Computed values

PbS(100)/cubic GeTe(100) by r²SCAN+rVV10 => work of separation per unit area 0.585 J/m², smallest cross-interface atomic separation 2.71 angstrom
monoclinic ZrO2 (space group P21/c), H_i-V_O complex by PBE0 => binding energy for (V_O–H_i)³⁺ from V_O²⁺ + H_i⁺ (positive means attraction) -0.18 eV, binding energy for (V_O–H_i)⁻ from V_O⁰ + H_i⁻ (positive means attraction) 0.76 eV, binding energy for (V_O–H_i)²⁻ from V_O⁻ + H_i⁻ (positive means attraction) 0.66 eV
Sc6CoP2 (space group P-62m) by r2SCAN => real part of the dielectric constant at a wavelength of 633 nm 2.1, ε″(633 nm) 16
PbMnCl6 (space group R-3m) by r²SCAN+U+rVV10 => absolute value of the spin moment μS at the Mn site (SOC included) 3.15 μ_B
CaSnV2O8 (space group C2/m), conduction-band electrons by HSE06 + SOC => Seebeck coefficient S at room temperature and doping concentration 1e+18 cm⁻³ -705 μV K⁻¹, Seebeck coefficient S at room temperature and doping concentration 1e+19 cm⁻³ -506 μV K⁻¹, Seebeck coefficient S at room temperature and doping concentration 1e+20 cm⁻³ -310 μV K⁻¹, Seebeck coefficient S at room temperature and doping concentration 1e+21 cm⁻³ -128 μV K⁻¹
Sm2CoScO6 (space group P21/c), point defect Sc_Co, in the growth that favours it most by r²SCAN with HSE06 band edges => formation energy E_f of the defect with charge 0 for a Fermi level at the top of the valence band 0.42 eV
FeNiAl2 (space group P4/mmm) by r²SCAN + SOC => nickel orbital moment m_orb for S ∥ c 0.002 μ_B, Ni orbital moment for magnetization along the a axis 0.006 μ_B
AgTlGeSe4 (space group I-4) by r2SCAN => mean atomic volume 27.1 A^3/atom